Calculated properties

V<sub>La</sub>[0] in tetragonal SnPt<sub>3</sub>La (P4mm, tetragonal) (30-atom cell, from the pure elements) was studied in PET-OMat-S (machine-learned potential), where its defect formation energy equals 4.32 eV.